| crystal | symmetry | case | theory | remark | result | experiment |
|---|---|---|---|---|---|---|
| LaOBr | P4/nmm | holes | HSE06+SOC | - | highest power factor normalised by the relaxation time at 300 K 12 ×10¹⁰ W/(m K² s); highest power factor normalised by the relaxation time at 600 K 32 ×10¹⁰ W/(m K² s); highest power factor normalised by the relaxation time at 900 K 49 ×10¹⁰ W/(m K² s) | - |
| perovskite NbCaO3(101) | - | - | DFT (r2SCAN) | - | surface formation energy 1.35 J m-2 | - |
| triclinic Ni15O28 (nickel oxide) | P-1, no. 2 | - | r2SCAN+U | - | valence-band effective DOS at 300 K 1.9e+20 per cm³; separation of the two highest valence bands in the VBM spin channel 0.02 eV; energy separation between the spin-up and spin-down valence-band maxima 0.56 eV | - |
| monoclinic CaPt3Al6 intermetallic | P21/m, no. 11 | - | DFT (r2SCAN) | - | interband part of Im ε(ω) at a photon energy of 0.5 eV 64; interband part of Im ε(ω) at a photon energy of 0.75 eV 38; interband part of Im ε(ω) at a photon energy of 1 eV 28; interband part of Im ε(ω) at a photon energy of 1.25 eV 19; interband part of Im ε(ω) at a photon energy of 1.5 eV 17; interband part of Im ε(ω) at a photon energy of 2 eV 15 | - |
| Fm-3m Pt(110) on Ia-3 Sc2O3(110) | - | - | r2SCAN+rVV10 | - | minimum interfacial distance 2.10 Å; interface dipole potential 2.01 eV | - |
| rhombohedral MgPtF6 (magnesium platinum fluoride) | R-3, no. 148 | - | DFT (r2SCAN) | - | elastic tensor component C15 1.8 GPa | - |
| tetragonal Ge2C | I-4m2, no. 119 | cell parameters taken from Si2C | hybrid DFT (HSE06) | - | calculated E_gap 0.36 eV | - |
| orthorhombic Sr2LaGa4 intermetallic | Immm, no. 71 | - | DFT (r2SCAN) | - | average volume of strontium atoms by Bader partitioning 23.0 Å3; average volume of lanthanum atoms by Bader partitioning 25.2 Å3; average volume of gallium atoms by Bader partitioning 31.1 Å3 | - |
| tetragonal Ba4Se3Te | I4/mmm, no. 139 | +1% [110] uniaxial strain | DFT (r2SCAN) | - | lowest optical-branch frequency at the BZ center (negative for an imaginary mode) 48.48 cm-1; mean electronic dielectric constant ε_∞ 4.898; n_avg (long-wavelength limit, mean over directions) 2.213 | - |
| tetragonal CuBS2 | I-42d, no. 122 | sulfur-site vacancy, defect formation energy minimized over growth conditions | r2SCAN with HSE06 band edges | further charges may be stable | formation energy ΔE_f with the Fermi level at the center of the bandgap 2.65 eV | - |
| monoclinic Ca3Pt2Sn4 intermetallic | C2/m, no. 12 | - | DFT (r2SCAN) | - | calculated band gap in the presence of spin-orbit coupling 0.00 eV | - |
| KNaGeO3 | Pna21 | - | DFT (r2SCAN) | signs depend on the cell's orientation | linear electro-optic coefficient r23 -1.26 pm/V; linear electro-optic coefficient r33 -0.93 pm/V; linear electro-optic coefficient r13 -0.66 pm/V; linear electro-optic coefficient r42 -0.58 pm/V; linear electro-optic coefficient r51 0.35 pm/V | - |
| rutile FeF2 | - | - | DFT (r2SCAN) | - | K_0 112 GPa | bulk modulus 99.6 GPa (rutile, isothermal, converted from adiabatic, ultrasonic) |
| trigonal LiInUCl6 (lithium indium uranium chloride) | P-31c, no. 163 | - | r2SCAN+U | - | electron effective mass for density of states calculations 16 m₀; N_c at 300 K 1.6e+21 per cm³; energy separation to the next conduction band of the same spin 0.00 eV; ΔE from CBM to opposite-spin CBM 0.93 eV; hole eff. mass 1.4 m₀; valence band DOS mass 0.79 m₀ | - |
| monoclinic Ge2Zn3O5 | Cm, no. 8 | - | DFT (PBEsol) | - | lowest optical-branch frequency at the BZ center (negative for an imaginary mode) 57.30 cm-1; mean electronic dielectric constant ε_∞ 5.639; n_avg (long-wavelength limit, mean over directions) 2.375 | - |
| interface of InP with MgS, pseudomorphic on In0.75Ga0.25P(110) | - | - | HSE06+SOC | - | ΔE_v (first layer relative to the second layer) 2.09 eV; calculated bandgap of the first layer 1.43 eV; calculated bandgap of the second layer 4.26 eV | - |
| cubic Sc2IrGa intermetallic | Fm-3m, no. 225 | - | DFT (PBEsol) | - | K_0 131 GPa | - |
| orthorhombic In2Te2S | Imm2, no. 44 | - | r2SCAN+rVV10 | - | shear modulus μ 14 GPa; Young's modulus E 36 GPa | - |
| orthorhombic Y2GaAs (yttrium gallium arsenide) | Cmcm, no. 63 | (101) facet | r2SCAN+rVV10 | - | work function φ 3.65 eV | - |
| orthorhombic Hf3Sc3Rh4In6 intermetallic | Amm2, no. 38 | - | DFT (PBEsol) | - | mean density of states in a window of roughly ±0.4 eV centred on E_F 0.556 states/eV per atom | - |
| orthorhombic ScNi2In intermetallic | Pmma, no. 51 | - | DFT (r2SCAN) | - | plasma frequency ω_p 4.20 eV; Fermi velocity v_F (rms) 3.75 ×10⁵ m/s; product of resistivity and mean free path 11.5 ×10⁻¹⁶ Ω m²; lowest plasma frequency ω_p 3.57 eV; highest plasma frequency ω_p in any direction 4.74 eV; ρ × λ (best axis) 8.74 ×10⁻¹⁶ Ω m² | - |
| rhombohedral CdCl2(0001)/rhombohedral InSe(0001) | - | - | r2SCAN+rVV10 with HSE06 band edges | - | ΔE_v (film relative to the substrate) -3.05 eV; ΔE_c (film relative to the substrate) 0.691 eV | - |
| trigonal YbPdTl intermetallic | P31m, no. 157 | ytterbium-site hafnium, 1 out of 9 | DFT (r2SCAN) | doubtful | substitution energy 1.19 eV | - |
| monoclinic SrCa3Ni2 intermetallic | C2/m, no. 12 | - | r2SCAN+rVV10 | - | average volume of strontium atoms by Bader partitioning 27.0 Å3; average volume of calcium atoms by Bader partitioning 27.4 Å3; average volume of nickel atoms by Bader partitioning 36.6 Å3 | - |
| tetragonal WSn2O6 (tungsten tin oxide) | P42/mnm, no. 136 | - | DFT (PBEsol) | - | index of refraction n for 589 nm light 1.008; index of refraction n for 193 nm light 1.724; imaginary refractive index (193 nm) 1.020 | - |
| monoclinic Al10Ba3GeO20 | C2/m, no. 12 | at T = 300 K | DFT (r2SCAN) | - | κ_L,a 4.9 W/(m·K); lattice contribution to the b-axis thermal conductivity 3.9 W/(m·K); lattice thermal conductivity along the c axis 5.8 W/(m·K) | - |
| monoclinic MoV2Te5Se | Cm, no. 8 | - | r2SCAN+rVV10 | - | shear modulus μ 20.7 GPa; Young's modulus E 51.5 GPa; Poisson's ratio 0.24; density 6.73 g/cc; bulk modulus (K) 26.9 GPa; universal anisotropy index (5G_V/G_R + K_V/K_R − 6) 2.1 | - |
| orthorhombic Nb3Rh3Pd2 intermetallic | Immm, no. 71 | - | DFT (r2SCAN) | - | colour parameter L* 83; CIE a* 2; yellowness (b*) 0.00; C* value in CIELAB color space 2 | - |
| monoclinic Rb2HgF8 (rubidium mercury fluoride) | C2/m, no. 12 | - | hybrid DFT (HSE06) | - | calculated E_gap 2.43 eV | - |
| monoclinic MnBAs2O8 | C2, no. 5 | - | hybrid DFT (HSE06) | - | K_HSE06 40 GPa; shear modulus μ 34.9 GPa; HSE06 Young's modulus 81 GPa; polycrystalline Poisson's ratio 0.161 | - |
| rhombohedral Li3Ag3Sn intermetallic | R3m, no. 160 | (0001) facet | r2SCAN+rVV10 | - | surface formation energy 0.76 J m-2 | - |
| tetragonal Pt4GaSn intermetallic | P4/mmm, no. 123 | - | DFT (r2SCAN) | - | plasma frequency ω_p 7.51 eV; Fermi velocity v_F (rms) 10.8 ×10⁵ m/s; product of resistivity and mean free path 9.74 ×10⁻¹⁶ Ω m²; lowest plasma frequency ω_p 7.42 eV; highest plasma frequency ω_p in any direction 7.69 eV; ρ × λ (best axis) 9.52 ×10⁻¹⁶ Ω m² | - |